First-principles data

Ba2CaN2 [I4/mmm] by DFT-PBEsol => cell volume 249.9 Å³, number of atoms in the cell 10
monoclinic CeCuS2 (cerium copper sulfide) [P21/c, No. 14] by DFT-r2SCAN => conventional cell volume (16 atoms) 323.2 Å³, volume per atom 20.20 Å³
tetragonal Zn2SSe [P-4m2, No. 115] by revPBE+D3(BJ) => cell volume V 82.90 Å³, number of formula units Z 1, volume per atom 20.73 Å³
triclinic MgAl4Te7 (magnesium aluminum telluride) [P1, No. 1] by HSEsol => cell volume (12 atoms) 377.2 Å³, volume per atom 31.43 Å³
monoclinic CaCr2O7 (calcium chromium oxide) [P21, No. 4] by DFT-r2SCAN => cell volume V (Z = 2) 340.8 Å³
monoclinic La2NiMnO6 (lanthanum nickel manganese oxide) [P21/m, No. 11] by r2SCAN+U => volume of the conventional unit cell 234.4 Å³, number of atoms in the cell 20
Ba5InSi2 [I4/mcm] by DFT-r2SCAN => unit-cell volume 1305 Å³, number of formula units Z 4
orthorhombic MnCd3O4 (manganese cadmium oxide) [Pmmm, No. 47] by HSE12s => volume of the unit cell 99.05 Å³, number of atoms in the cell 8, volume per atom 12.38 Å³
MgNi8Pt19Ag8 [P-3m1] by DFT-r2SCAN => volume of the conventional unit cell (Z = 1) 534.2 Å³
orthorhombic C3H6AgClN4 [Pnma, No. 62] by r2SCAN+rVV10 => unit cell volume 642.0 Å³, number of formula units Z 4
Zr2SnIrTe2 [P-4m2] by DFT-r2SCAN => cell volume 136.1 Å³, number of formula units Z 1
tetragonal SrAuSi3 (strontium gold silicide) [I4mm, No. 107] by PET-OMAD-S (machine-learned potential) => unit cell volume (10 atoms) 190.0 Å³, volume per atom 19.00 Å³
B2 IrLu by r2SCAN+D4 => cell volume 36.74 Å³, number of atoms in the cell 2, volume per atom 18.37 Å³
tetragonal Co-Pt-Ni compound Co2PtNi9 [P4/mmm, No. 123] by DFT-PBEsol => unit cell volume 129.9 Å³, number of atoms in the cell 12
Rh3Cu2Ag2 [I4mm] by DFT-PBEsol => unit cell volume (14 atoms) 193.6 Å³
trigonal CaV2O6 (calcium vanadium oxide) [P-31m, No. 162] by DFT-r2SCAN => volume of the conventional unit cell 106.1 Å³, number of atoms in the cell 9
orthorhombic TiSnO4 (titanium tin oxide) [Cmmm, No. 65] by DFT-PBEsol => conventional cell volume (12 atoms) 135.1 Å³, volume per atom 11.26 Å³
tetragonal Ti-Ir-Rh compound Ti2Ir5Rh [I4/mmm, No. 139] by PET-MAD-S 1.6 (machine-learned potential) => unit cell volume 228.4 Å³, number of atoms in the cell 16, volume per atom 14.28 Å³
monoclinic La4O3Te3 [P2/m, No. 10] by MACE-MPA-0 (machine-learned potential) => volume of the unit cell (10 atoms) 256.8 Å³
PtSiCSn [P3m1] by optB88-vdW => cell volume (Z = 2) 135.3 Å³, volume per atom 16.91 Å³
rhombohedral Al3GaP3Sb [R3m, No. 160] by MACE-MPA-0 (machine-learned potential) => volume of the conventional unit cell (hexagonal axes) 544.4 Å³, number of formula units Z 3
tetragonal CaCuO2 (calcium copper oxide) [P4/mmm, No. 123] by DFT-r2SCAN => cell volume (Z = 1) 46.64 Å³
LuTaS4 [P2/c] by MACE-MPA-0 (machine-learned potential) => unit cell volume (Z = 2) 255.4 Å³
orthorhombic Pb2TiSnO6 (lead titanium tin oxide) [Amm2, No. 38] by DFT-PBE => unit-cell volume 278.0 Å³, number of formula units Z 2